{"formula": "WC-type VN", "sg": "P-6m2", "xc": "PBE", "unit cell volume (Z = 1) [Å³]": 17.19}
{"formula": "γ-Fe", "xc": "r²SCAN", "remark": "not the ground state; doubtful", "conventional cell volume (4 atoms) [Å³]": 48.50}
{"formula": "tetragonal AlAsGa4P4", "sg": "I-4m2", "xc": "HSE06", "unit cell volume [Å³]": 418.2, "number of formula units Z": 2}
{"formula": "orthorhombic C2NbV3", "sg": "Imma", "xc": "r2SCAN+rVV10", "unit cell volume (Z = 4) [Å³]": 283.2}
{"formula": "trigonal AlGa4InN6", "sg": "P3m1", "xc": "PET-MAD-S 1.6 (machine-learned potential)", "unit cell volume [Å³]": 142.4, "number of atoms in the cell": 12}
{"formula": "tetragonal AsCoMn2N", "sg": "I4/mcm", "xc": "r²SCAN", "conventional cell volume [Å³]": 250.6, "number of formula units Z": 4}
{"formula": "LiNbO3", "sg": "Amm2", "xc": "LDA", "cell volume V [Å³]": 120.3, "number of formula units Z": 2, "volume per atom [Å³]": 12.03}
{"formula": "monoclinic S3SnSr2", "sg": "C2/c", "xc": "HSE06", "cell volume V [Å³]": 648.2, "number of atoms in the cell": 24}
{"formula": "orthorhombic BaIMnO2", "sg": "Cmcm", "xc": "r2SCAN+U+rVV10", "cell volume V [Å³]": 472.8, "number of formula units Z": 4, "volume per atom [Å³]": 23.64}
{"formula": "rhombohedral Mg", "sg": "R-3m", "xc": "PBEsol", "volume of the conventional unit cell (hexagonal axes, 9 atoms) [Å³]": 202.8}
{"formula": "hexagonal BiCu3", "sg": "P63/mmc", "xc": "PET-OMAD-S (machine-learned potential)", "unit cell volume [Å³]": 124.4, "number of formula units Z": 2}
{"formula": "monoclinic GePt3Si2", "sg": "P21/m", "xc": "r²SCAN", "volume of the conventional unit cell (Z = 2) [Å³]": 185.5}
{"formula": "Fe2PtNi3", "sg": "R-3m", "xc": "EAM (force field)", "volume of the conventional unit cell (hexagonal axes, Z = 6) [Å³]": 406.9}
{"formula": "delta-NTa", "xc": "PBE", "unit-cell volume [Å³]": 86.25, "number of atoms in the cell": 8, "volume per atom [Å³]": 10.78}
{"formula": "monoclinic Al2SSeTe", "sg": "Cm", "xc": "r²SCAN", "cell volume (10 atoms) [Å³]": 267.7}
{"formula": "diamond-cubic Ge", "sg": "Fd-3m", "xc": "PBE", "unit cell volume [Å³]": 191.8, "number of atoms in the cell": 8, "volume per atom [Å³]": 23.98}